First-principles data

24R-SiC (space group R3m), C(i) by HSE06 → transition level above valence band (+2/+1) 0.89 eV, transition level below conduction band (+2/+1) 1.72 eV
cubic Y2O3 (space group Ia-3), H(i)–Va(O) center by r2SCAN (remark: the atom fills the vacancy) → transition level above valence band (+3/+1) 1.11 eV, transition level above valence band (+1/-1) 4.14 eV
alpha-Al2O3 (space group R-3c), Y on Al's site next to interstitial O by r2SCAN → transition level above valence band (+2/+1) -0.37 eV, transition level above valence band (+1/0) 0.60 eV
Cu6Zn3As4S12 (space group R3), Cu vacancy, site 9b at 0.04 0.59 0 by r2SCAN with HSE06 band edges → transition level above valence band (0/-1) 0.07 eV, transition level below conduction band (0/-1) 1.57 eV
copper niobium vanadium telluride (Cu6NbVTe8) (space group P-42m), Va(Cu), Wyckoff position 2f (0.5, 0, 0.5) by r2SCAN+rVV10 with HSE06 band edges → transition level above valence band (0/-1) 0.07 eV, transition level below conduction band (0/-1) 1.29 eV
gallium aluminum nitride (GaAl3N4) (space group Pmn21), C(N), Wyck. 2a, frac. coords. 0 0.17 0.39 by HSE06 → transition level above valence band (+1/0) 0.58 eV, transition level below conduction band (+1/0) 4.38 eV, transition level above valence band (0/-1) 1.50 eV, transition level below conduction band (0/-1) 3.47 eV
HfO2 (space group Pca21), Er on Hf's site by r2SCAN with HSE06 band edges (remark: 4f levels left out) → transition level above valence band (0/-1) 0.81 eV, transition level below conduction band (0/-1) 5.28 eV
T2-Al2MgC2, Va(C) by HSE06 → transition level above valence band (+2/+1) 1.70 eV, transition level below conduction band (+2/+1) 0.79 eV, transition level above valence band (+1/0) 1.88 eV, transition level below conduction band (+1/0) 0.61 eV, transition level above valence band (0/-1) 2.10 eV, transition level below conduction band (0/-1) 0.39 eV
ScSbTe3 (space group Pnma), F on Te's site, site 4c at 0.49 0.25 0.62 by HSE06 → transition level above valence band (+1/-1) 0.86 eV, transition level below conduction band (+1/-1) 0.30 eV
strontium zirconium oxide (Sr2Zr7O16) (space group R-3), Va(Sr) by HSE06 (remark: further charges may be stable) → transition level above valence band (+1/-2) 1.38 eV, transition level below conduction band (+1/-2) 4.29 eV
delafossite InAgO2, N(O) by r2SCAN with HSE06 band edges (remark: further charges may be stable) → transition level above valence band (0/-1) 0.74 eV, transition level below conduction band (0/-1) 0.88 eV
amorphous O45.45Hf18.18Si18.18N18.18, C(N), site average by HSE06 (remark: this method failed its lab check in oxides; a learned potential made the glass) → transition level above valence band (+2/+1) 1.41 eV, transition level below conduction band (+2/+1) 2.98 eV, transition level above valence band (+1/0) 1.58 eV, transition level below conduction band (+1/0) 2.80 eV, transition level above valence band (0/-1) 1.77 eV, transition level below conduction band (0/-1) 2.62 eV
ZnAgPO4 (space group P21/c), Li(Zn) by r2SCAN with HSE06 band edges (remark: further charges may be stable) → transition level above valence band (0/-1) 1.40 eV, transition level below conduction band (0/-1) 2.20 eV
Li6NBr3 (space group Ibca), interstitial Br by DD-RSH-CAM → transition level above valence band (+1/0) 1.85 eV, transition level below conduction band (+1/0) 3.09 eV, transition level above valence band (0/-1) 2.39 eV, transition level below conduction band (0/-1) 2.56 eV
gallium aluminum antimonide (GaAlSb2) (space group I-42d), O(Sb) by HSE06 (remark: further charges may be stable) → transition level above valence band (+1/-1) 0.73 eV, transition level below conduction band (+1/-1) 0.69 eV, transition level above valence band (-1/-2) 1.21 eV, transition level below conduction band (-1/-2) 0.20 eV
barium hafnium oxide (BaHf2O5) (space group C2/m), Nb(Hf), 4i position, fractional coordinates 0.46, 0, 0.29 by DD-RSH-CAM (remark: further charges may be stable) → transition level above valence band (+1/0) 4.35 eV, transition level below conduction band (+1/0) 2.15 eV, transition level above valence band (0/-1) 5.57 eV, transition level below conduction band (0/-1) 0.93 eV
NaBr·2H2O (space group P21/c), Br(i) by r2SCAN+rVV10 with HSE06 band edges → transition level above valence band (+1/0) 1.82 eV, transition level below conduction band (+1/0) 3.92 eV, transition level above valence band (0/-1) 2.10 eV, transition level below conduction band (0/-1) 3.64 eV
ZnSr2SbP (space group P21/m), Li(Zn) by r2SCAN+rVV10 with HSE06 band edges → transition level above valence band (0/-1) 0.01 eV, transition level below conduction band (0/-1) 0.98 eV
thorium chloride (ThCl4) (space group I41/amd), O(Cl) by HSE06 → transition level above valence band (+1/-1) 1.08 eV, transition level below conduction band (+1/-1) 4.24 eV
monoclinic ZrO2 (space group P21/c), C(Zr) by HSE06 → transition level above valence band (+2/+1) 0.71 eV, transition level below conduction band (+2/+1) 4.54 eV, transition level above valence band (+1/0) 0.80 eV, transition level below conduction band (+1/0) 4.46 eV
cadmium zinc sulfide (Cd4ZnS5) (space group R3m), S(Cd), Wyck. 3a, frac. coords. 0 0 0.2 by r2SCAN with HSE06 band edges → transition level above valence band (+2/+1) 0.21 eV, transition level below conduction band (+2/+1) 1.98 eV, transition level above valence band (+1/0) 0.70 eV, transition level below conduction band (+1/0) 1.50 eV, transition level above valence band (0/-1) 1.72 eV, transition level below conduction band (0/-1) 0.47 eV
CH10AlFN2O6P2 (space group Cmcm), Va(O), 16h position, fractional coordinates 0.08, 0.16, 0.57 by HSE06 (remark: further charges may be stable) → transition level above valence band (+2/+1) 1.73 eV, transition level below conduction band (+2/+1) 5.60 eV, transition level above valence band (+1/0) 2.76 eV, transition level below conduction band (+1/0) 4.58 eV
Ba3InSe4Br (space group I4/mcm), Br vacancy by HSE06 → transition level above valence band (+1/-1) 2.05 eV, transition level below conduction band (+1/-1) 1.10 eV
PtP2S6 (space group C2), Br(S), direct coordinates 0.24 -0.0 0.76, Wyckoff symbol 4c by HSE06 → transition level above valence band (+1/0) 0.86 eV, transition level below conduction band (+1/0) 1.05 eV, transition level above valence band (0/-1) 1.79 eV, transition level below conduction band (0/-1) 0.12 eV
hafnium zirconium oxide (HfZrO4) (space group Pc), La(Zr)–Al(Hf) center, compositionally ordered alloy by HSE06 (remark: Al_Hf–La_Zr(0) can rearrange into a lower defect; the host may rearrange around Al_Hf–La_Zr(0); Al_Hf–La_Zr can rearrange into a lower defect) → transition level above valence band (0/-2) 1.54 eV, transition level below conduction band (0/-2) 4.04 eV
zincblende GaAs (space group F-43m), O(As)–B(Ga) center by HSE06 (remark: B_Ga–O_As(-3) has rearranged away from the named sites) → transition level above valence band (-1/-3) 1.17 eV, transition level below conduction band (-1/-3) 0.18 eV
lanthanum palladium oxide (La2Pd2O5) (space group P42/m), Hf(La) by HSE06 (remark: further charges may be stable) → transition level above valence band (+1/0) 2.30 eV, transition level below conduction band (+1/0) 0.58 eV
strontium zinc phosphide (Sr2ZnP2) (space group Cmc21), H(i) by DD-RSH-CAM → transition level above valence band (+1/-1) 0.95 eV, transition level below conduction band (+1/-1) 0.72 eV
zinc phosphide (Zn7P10) (space group Fdd2), Ge(P), Wyck. 16b, frac. coords. 0.05 0.37 0.6 by r2SCAN with HSE06 band edges → transition level above valence band (+1/0) 0.50 eV, transition level below conduction band (+1/0) 1.61 eV, transition level above valence band (0/-1) 0.59 eV, transition level below conduction band (0/-1) 1.52 eV
amorphous AlN, interstitial Ag, mean over sites by HSE06 (remark: this method failed its lab check in oxides; a learned potential made the glass; the carrier often lies away from the defect) → transition level above valence band (+1/-1) 2.82 eV, transition level below conduction band (+1/-1) 0.69 eV
Ge8Se7S (space group P-1), Gd on Ge's site, site 2i at 0.33 0.73 0.63 by HSE06 (remark: 4f levels left out) → transition level above valence band (+1/0) 1.42 eV, transition level below conduction band (+1/0) 0.01 eV
Ge3As2Se6 (space group R-3m), Va(As) by r2SCAN+rVV10 with HSE06 band edges (remark: Its formation energy is below zero at every Fermi level, so either the crystal takes up this defect in bulk, or a competing phase that would limit it isn't listed) → transition level above valence band (0/-1) 0.00 eV, transition level below conduction band (0/-1) 0.57 eV, transition level above valence band (-1/-2) 0.00 eV, transition level below conduction band (-1/-2) 0.57 eV, transition level above valence band (-2/-3) 0.01 eV, transition level below conduction band (-2/-3) 0.56 eV